1. KSnSb (P63mc, no. 186): PET-OMAD-S (machine-learned potential) 298.15 K entropy 141.75 J/(mol K)
2. diamond cubic Si (Fd-3m): PET-OMAD-S (machine-learned potential) isotropically averaged linear thermal expansion coefficient (TEC) at room temperature 1.890 ×10⁻⁶ K⁻¹, Grüneisen coefficient at a temperature of 300 K 0.300, isobaric heat capacity at room temperature 20.11 J/(mol K), 298.15 K entropy 20.22 J/(mol K); vs measured: linear thermal expansion coefficient = 2.6 10⁻⁶/K (diamond cubic, 300 K), Grüneisen parameter = 0.44 (298 K, heat capacity taken from Debye model, expansion and bulk modulus), heat capacity = 20 J/(mol K) (at STP), standard entropy = 18.7 J/(mol K) (298.2 K, heat capacity integration)
3. LiNbN2 (P21/m, no. 11): PBEsol, harmonic PBEsol first phonon gap edge ratio (upper/lower, 1 if gapless) 1, harmonic ZPVE at the GGA-PBEsol level 70.3 meV per atom, vibrational contribution to the entropy at T = 298 K from DFT-PBEsol 70.0 J/(mol K), isochoric heat capacity at T = 298 K from harmonic lattice dynamics (DFT-PBEsol) 74.4 J/(mol K)
4. RuRh2Al3 (P-3m1, no. 164): PBEsol isotropically averaged linear thermal expansion coefficient (TEC) at room temperature 7.852 ×10⁻⁶ K⁻¹, Grüneisen coefficient at a temperature of 300 K 1.824, isobaric heat capacity at room temperature 134.58 J/(mol K), 298.15 K entropy 144.78 J/(mol K)
5. silver (Ag), under 9 GPa: PBE isotropically averaged linear thermal expansion coefficient (TEC) at room temperature 13.10 ×10⁻⁶ K⁻¹, Grüneisen coefficient at a temperature of 300 K 2.255, isobaric heat capacity at room temperature 24.95 J/(mol K), 298.15 K entropy 39.65 J/(mol K); vs measured: Ag (Fm-3m) at ambient pressure: linear thermal expansion coefficient = 19 10⁻⁶/K (>99% pure), Grüneisen parameter = 2.4 (300 K, nominal value); Ag (fcc, Fm-3m) at ambient pressure: heat capacity = 25.3 J/(mol K) (298 K), standard entropy = 42.68 J/(mol K) (298 K)
6. LaRh6CuGa9 (I4mm, no. 107): a learned potential, quasi-harmonic to first order, at constant pressure, on a structure that the potential relaxed and DFT didn't constant-pressure heat capacity at room temperature from a machine-learning potential 413 J/(mol K)
7. K2Na2BaSb2 (R-3m, no. 166), element: Ba: r²SCAN+rVV10, harmonic ratio of the frequencies just above and just below the lowest phonon gap in r2SCAN (1 for a gapless spectrum) 1.3, vibrational zero-point energy at the r²SCAN level 18.9 meV per atom, r2SCAN vibrational entropy at 298 K 323.4 J/(mol K), barium phonon band centre ωav (r2SCAN) 65 cm⁻¹, ⟨F⟩_Ba (r²SCAN) 44 N/m, 1D u_rms(Ba) at 0 K (r2SCAN) 0.0507 angstrom
8. MgCdTe2 (P3m1): PBEsol 298.15 K entropy 173.92 J/(mol K)
9. rock-salt tantalum carbide (TaC) (Fm-3m, no. 225), under 2 GPa: PBEsol isotropically averaged linear thermal expansion coefficient (TEC) at room temperature 5.127 ×10⁻⁶ K⁻¹, Grüneisen coefficient at a temperature of 300 K 1.948, isobaric heat capacity at room temperature 37.10 J/(mol K), 298.15 K entropy 41.04 J/(mol K); vs measured: TaC (Fm-3m) at ambient pressure: heat capacity = 36.8 J/(mol K) (298.15 K), standard entropy = 10.1 cal/(mol K) (298 K, S298 - S0, without zero-point entropy); TaC (face-centred cubic, Fm-3m) at ambient pressure: linear thermal expansion coefficient = 6.61 10⁻⁶/K
10. LaNiAsN (P4/nmm): a learned potential, quasi-harmonic to first order, at constant pressure, on a structure that the potential relaxed and DFT didn't constant-pressure heat capacity at room temperature from a machine-learning potential 90.0 J/(mol K)
11. Na2PdAs2 (Cmcm), temperature: 600: PET-OMat, anharmonic (SCPH), on a structure that the potential relaxed and DFT didn't S_vib (600 K, SCPH, MLIP) 293.0 J/(mol K), dynamical stabilization temperature (SCPH, machine-learned potential) 0.0 K
12. tantalum nitride (TaN) (I41md, no. 109): PBEsol, harmonic PBEsol first phonon gap edge ratio (upper/lower, 1 if gapless) 1.83, harmonic ZPVE at the GGA-PBEsol level 70.4 meV per atom, vibrational contribution to the entropy at T = 298 K from DFT-PBEsol 34.6 J/(mol K); vs measured: TaN (phase not stated): standard entropy = 41.8 J/(mol K) (single crystal, 298 K)
13. Pb2SnF6 (P2/c): a learned potential, harmonic, on a structure that the potential relaxed and DFT didn't MLIP ratio of the top to the bottom of the first phonon gap (1 if gapless) 1.02, ZPE (MLIP) 32.0 meV per atom, vibrational contribution to the entropy at T = 298 K (ML potential) 321.3 J/(mol K)
14. GdAcO3 (Pnma, no. 62): PBEsol, quasi-harmonic to first order, at constant pressure constant-pressure heat capacity at room temperature calculated with PBEsol 109.0 J/(mol K)
15. KNaI2O6 (Pc, no. 7), element: K: a learned potential, harmonic, on a structure that the potential relaxed and DFT didn't ZPE (MLIP) 56.3 meV per atom, vibrational contribution to the entropy at T = 298 K (ML potential) 277 J/(mol K), MLIP-predicted mean potassium phonon frequency 123 cm⁻¹, single-axis rms vibrational amplitude of potassium at 298 K with a machine learning interatomic potential 0.155 angstrom
16. Ba2SnCl6 (P31m): PET-MAD, harmonic (on a structure that the potential relaxed and DFT didn't) MLIP ratio of the top to the bottom of the first phonon gap (1 if gapless) 1.06, ZPE (MLIP) 22.3 meV per atom, vibrational contribution to the entropy at T = 298 K (ML potential) 378.0 J/(mol K), harmonic heat capacity at 298 K by a learned potential 216.9 J/(mol K)